CrFe4Ti5 [P4/mmm]; r²SCAN; formation energy from the elements: -0.16 eV/atom
O14S2Sm2Te2Zn [P-1]; r²SCAN; density-of-states mass of conduction electrons: 3.6 m_e; CB effective density of states at room temperature: 1.7e+20 cm⁻³; energy difference between the first and second conduction bands: 0.26 eV; hole effective mass m_h*: 5.3 m_e; effective hole mass for density of states calculations: 7.4 m_e; valence-band effective DOS at room temperature: 5e+20 cm⁻³
Al6CaLa3O10Si6Th4 [R3m]; r²SCAN; mass density: 5.74 g/cm^3; signed distance to the hull of all other phases (positive above): 55 meV per atom; E_coh per atom: 6.13 eV/atom; total density of states (TDOS) at E_F: 0.07 per eV per atom
MgZrIrIn [F-43m]; r²SCAN; static relative permittivity: 35.5
Au2BaS4Sn [I222], at T = 300 K; r2SCAN+rVV10; median v_g of heat-carrying phonons along the κ_max direction: 1.0 km/s; τ_median of heat carriers along the axis of largest κ: 11 ps
Ce3LiNa4Se8 [R-3m]; r2SCAN+rVV10; formation energy from the elements: -1.71 eV/atom
AgAuIn2O4 [P-6m2], electrons as charge carriers; HSE06 with spin–orbit coupling; thermoelectric power at 900 K and a carrier density of 1e+18 cm⁻³: -120 uV/K; thermoelectric power at 900 K and a carrier density of 1e+19 cm⁻³: -247 uV/K; thermoelectric power at 900 K and a carrier density of 1e+20 cm⁻³: -136 uV/K
CaYS2 [P4/mmm]; PBEsol; calculated energy band gap: 0.00 eV
SSe4Sr6Te [C2/m]; SOGGA11; average high-frequency dielectric constant: 5.354; n_∞ (orientational average): 2.314
Br8Ge2NaPu [P2/m]; r2SCAN+rVV10; energy above the hull (EAH): 46 meV per atom; E_coh per atom: 3.25 eV/atom; mass density: 4.71 g/cm^3; DFT+SOC formation energy: -1.169 eV/atom
TaTe5 [Cmcm]; r2SCAN+rVV10; density of electronic states at ε_F: 0.47 per eV per atom
tetragonal AgGaS2; r2SCAN shifted to the HSE06 gap; calculated absorption threshold measured from the band-gap energy: 0.13 eV; E_onset (direct absorption, α = 10/μm): 3.53 eV; 589 nm absorption coefficient due to k-conserving transitions: 0.00 per μm; ideal solar cell efficiency for a 0.5 μm thick absorber with direct absorption only: 14.2 %
Cs2I6Se [Fm-3m]; r2SCAN+rVV10; shortest Se–I bond length: 2.82 Å; shortest Cs–I bond length: 4.05 Å
AuBiIn2Sn [P3m1], ε_biax = +1.5% in the (0001) plane; SCAN+rVV10; V/N: 26.8 Å^3/atom
Ca2InNi7P3 [I-4m2]; r²SCAN; ρλ along the worst axis: 116 ×10⁻¹⁶ Ω m²
Ru3Cu2Ag [P3m1]; r²SCAN; mass density: 10.87 g/cm^3; avg. NN distance r_NN: 2.621 Å; lattice parameter a: 2.683 Å; unit-cell edge length c: 13.19 Å; average distance from the Cu site to its 12 nearest neighbors: 2.677 Å
YPS4 [P-1], at 300 K; r2SCAN+rVV10; single-grain lattice thermal conductivity κ_l (a axis, 100 nm grain): 2.4 W m⁻¹ K⁻¹; single-grain lattice thermal conductivity κ_l (b axis, 100 nm grain): 1.9 W m⁻¹ K⁻¹; intragranular κ_lat along the c axis (grain size 100 nm): 0.57 W m⁻¹ K⁻¹
Ni2PtW [Pnma]; r²SCAN; tungsten 5d occupation number per atom: 5.0; tungsten 5d band centre (filled states only, Fermi level at zero): -3.72 eV; nickel 3d occupation number per atom: 8.8; nickel 3d band centre (filled states only, Fermi level at zero): -2.32 eV; platinum 5d occupation number per atom: 8.9; platinum 5d band centre (filled states only, Fermi level at zero): -4.62 eV
Al2CuPt [Imm2], with the lattice vectors of NiCuAl2; optB88-vdW; density of states N(E) averaged over approximately E_F ± 0.2 eV: 0.331 states/eV per atom; average v_F: 7.529 10⁵ m/s
B2Rh6Sn5 [P-62m]; HSE06 with spin–orbit coupling; thermopower S (undoped, T = 300 K): 5 uV/K; thermopower S (undoped, T = 600 K): 6 uV/K; thermopower S (undoped, T = 900 K): 4 uV/K
Ca4O5Sr [I4/m]; PBEsol; frequency of the lowest Γ-point optical mode (negative values denote imaginary frequencies): 167.0 cm-1; average high-frequency dielectric constant: 3.864; n_∞ (orientational average): 1.966; optical anisotropy Δn (n_e − n_o): -0.002
SrTi4O8 [P-1]; r2SCAN+U; shortest Ti–O bond length: 1.88 Å; shortest Sr–O bond length: 2.54 Å
GaRu2Sc [Fm-3m], 99Ru Mössbauer spectroscopy; r²SCAN; Ru IS vs. Ru metal: -0.45 mm/s; Ru quadrupole coupling constant: 0.00 mm/s
F6HHg2 [C2/m]; r²SCAN; real part of the dielectric function at 633 nm: 1.4; imaginary part of the dielectric constant at a wavelength of 633 nm: 0.34